DFT results

Formula	Space group	System	Functional	Remark	Result
ruthenium(10-10) on an yttrium monosilicide (001) substrate	-	-	r2SCAN+rVV10	-	work of separation (WoS) 3.56 J/m2; shortest distance across the interface 2.38 Å; junction contact potential 1.67 eV
monoclinic Rh3SrO6	P21/m	-	PBEsol	-	bulk modulus B0 97 GPa
tetragonal Pt4TaMg2Si3	P-4m2	-	PBEsol	doubtful	average DOS within approximately ±0.2 eV of the Fermi level 0.326 states/eV per atom
tetragonal Al8Ni4Hf	I4/mmm	-	r2SCAN	-	minimum nickel–aluminum bond distance d_min 2.46 Å; minimum hafnium–aluminum bond distance d_min 2.86 Å
tetragonal YCa4Se5	I4/mmm	-	r2SCAN+rVV10	-	shear modulus μ 40.2 GPa; E 98.6 GPa; transverse contraction ratio 0.23; crystal density 4.25 g/cm^3; hydrostatic bulk modulus 60.0 GPa; universal anisotropy 0.67
cubic Zr4B3C	Pm-3m	-	PET-OMAD-S (machine-learned potential)	-	shear modulus (VRH average) 100.9 GPa; Hill-averaged Young's modulus 252.3 GPa; elastic stiffness constant C11 379.1 GPa; elastic stiffness constant C12 63.11 GPa; elastic stiffness constant C44 74.13 GPa; Poisson's ratio (Voigt–Reuss–Hill average) 0.250
tetragonal zirconia(001) on an AgYTe2(001) substrate	-	-	r2SCAN+rVV10 with HSE06 band edges	-	valence band offset ΔEv (positive if lower in AgYTe2) -3.98 eV; conduction band offset ΔEc (positive if lower in AgYTe2) 0.28 eV
vanadium pentoxide (001) on a potassium aurate (011) substrate	-	-	r2SCAN+rVV10	-	work of separation (WoS) 0.46 J/m2; shortest distance across the interface 2.69 Å; interfacial dipole 2.05 eV
tetragonal MnCrAs	P4/nmm	zinc-on-manganese substitution, 1-in-8 replacement	HSE06	-	average DOS within approximately ±0.4 eV of the Fermi level 0.257 states/eV per atom; DOS spin polarization near EF -22.30 %; net spin magnetic moment per cell 2.235 μB; maximum site-projected spin moment 3.997 μB
tetragonal NpOI	P4/nmm	-	r2SCAN+rVV10 shifted to the HSE06 gap	-	long-wavelength index of refraction 2.23; ion-clamped dielectric constant 4.98; refractive index at a wavelength of 589 nm 2.34; optical birefringence (λ → ∞) 0.141; birefringence (λ = 589 nm) 0.189; Abbe value 12
orthorhombic SnGa2MgN4	Pmn21	-	r2SCAN+rVV10	-	enthalpy of formation -0.62 eV atom⁻¹
orthorhombic AlLiCs2P2	Ibam	-	r2SCAN+rVV10	-	mean atomic volume 26.6 Å³ per atom
silica(100) [I-42d] on a CaMgC2O6(10-14) substrate	-	-	r2SCAN+rVV10	-	shortest distance across the interface 1.69 Å
Pr4CuBr5	C2/m	-	r2SCAN+rVV10	-	principal component of the electric field gradient at the copper site -3.15 ×10²¹ V/m²; quadrupole asymmetry parameter for copper 0.71; Cu NQCC (absolute value) 16.8 MHz; maximum copper nuclear quadrupole resonance (NQR) frequency 9.06 MHz
orthorhombic Ag2AlRu6Nb3	Immm	-	PBEsol	-	mean atomic volume 14.8 Å³ per atom
orthorhombic Dy3NSe3	Pnma	-	r2SCAN	-	shear modulus μ 32.4 GPa; E 83.4 GPa; transverse contraction ratio 0.29; crystal density 7.58 g/cm^3; hydrostatic bulk modulus 64.8 GPa; universal anisotropy 0.72
PdSeS	P212121	temperature: 900, bands: hse06, carriers: electrons, doping: 19	r2SCAN's bands fitted to HSE06's (with spin-orbit coupling)	-	energy gap Eg of the band structure used, at the HSE06+SOC level 0.81 eV
tetragonal Ir4TiCa2Ge3	P-4m2	-	r2SCAN	-	real part of the dielectric function at 633 nm 2.7; imaginary part of the dielectric constant at a wavelength of 633 nm 18
monoclinic Fe2SbI8	Cm	-	r2SCAN+U+rVV10	-	mean net atomic charge of Fe from Bader analysis 1.07 e; mean net atomic charge of Sb from Bader analysis 1.04 e; mean net atomic charge of I from Bader analysis -0.40 e
3R-ZrCl2	R3m	-	r2SCAN+rVV10	-	mean net atomic charge of Zr from Bader analysis 1.44 e; mean net atomic charge of Cl from Bader analysis -0.72 e
zinc-blende CdTe	F-43m	vacancy-vacancy pair (Va(Cd)–Va(Cd))	HSE06	v_Cd–v_Cd(0) can rearrange into a lower defect; the host may rearrange around v_Cd–v_Cd(0); v_Cd–v_Cd can rearrange into a lower defect	magnetic moment (q = 0) 0 μB
Ge/Al0.0625Ga0.9375As0.8125P0.1875 on Ge(110)	-	-	HSE06+SOC	-	valence band offset ΔEv (positive if lower in Al0.0625Ga0.9375As0.8125P0.1875) 0.682 eV; theoretical bandgap of Ge 0.716 eV; theoretical bandgap of Al0.0625Ga0.9375As0.8125P0.1875 1.505 eV
TaRhPt2	P4/mmm	-	PBEsol	-	mean atomic volume 15.0 Å³ per atom
4H-ZnS	P63mc	-	r2SCAN	signs depend on the cell's orientation	piezoelectric strain constant d15 -3.0 pC/N; piezoelectric strain constant d31 -1.0 pC/N; piezoelectric strain constant d33 1.7 pC/N